First-principles data

Task: estimate the PBEsol result for AlGaInAs3 (space group P3m1).
Answer: volume of the unit cell (6 atoms) 147.3 Å³

Task: estimate the SevenNet-l3i5 (machine-learned potential) result for ZrO2 (space group P42/nmc).
Answer: unit cell volume (6 atoms) 70.48 Å³ and volume per atom 11.75 Å³

Task: estimate the r2SCAN+U+rVV10 result for VInCl4 (space group C2/c).
Answer: unit cell volume 627.6 Å³ and number of atoms in the cell 24

Task: estimate the r2SCAN result for Co2Zr3CaSi4 (space group Cm).
Answer: unit cell volume (Z = 2) 333.0 Å³

Q: What does PBEsol give for GeSi2N4 (space group R3m)?
A: The unit cell volume (hexagonal axes) is 373.8 Å³ and the number of formula units Z is 6.

Task: estimate the MACE-MPA-0+D3(BJ) (machine-learned potential) result for ZrSiN2O (space group Cc).
Answer: unit cell volume (20 atoms) 306.9 Å³ and volume per atom 15.35 Å³

Q: What does PBE give for LaNaCs2F6 (space group Fm-3m)?
A: The conventional cell volume is 839.2 Å³, the number of atoms in the cell is 40 and the volume per atom is 20.98 Å³.

Q: What does r2SCAN give for Ga5As4Sb (space group I-4m2)?
A: The unit cell volume is 478.2 Å³ and the number of formula units Z is 2.

Q: What does r2SCAN give for W3CP (space group Cmcm)?
A: The unit-cell volume is 256.8 Å³, the number of formula units Z is 4 and the volume per atom is 12.84 Å³.

Task: estimate the r2SCAN+rVV10 result for Ag2BaSiSe3S (space group Cm).
Answer: unit cell volume 398.7 Å³ and number of formula units Z 2

Q: What does PET-OMat-S (machine-learned potential) give for In2Sc3N5 (space group R-3m)?
A: The unit cell volume (hexagonal axes) is 363.8 Å³ and the number of formula units Z is 3.

Q: What does MACE-MPA-0 (machine-learned potential) give for YTaO4 (space group P21)?
A: The unit cell volume (Z = 2) is 147.6 Å³ and the volume per atom is 12.30 Å³.

Q: What does PBEsol give for Al3Ru2 (space group I4/mmm)?
A: The conventional cell volume is 134.6 Å³, the number of formula units Z is 2 and the volume per atom is 13.46 Å³.

Q: What does PBEsol give for Mo3Au2 (space group I4/mmm)?
A: The cell volume is 159.7 Å³ and the number of formula units Z is 2.

Q: What does r2SCAN+rVV10 give for C7H5NdO7S (space group P-1)?
A: The unit-cell volume (Z = 2) is 447.7 Å³.

Q: What does PBEsol give for Cu3Au2Y3 (space group P-62m)?
A: The conventional cell volume (8 atoms) is 158.6 Å³ and the volume per atom is 19.83 Å³.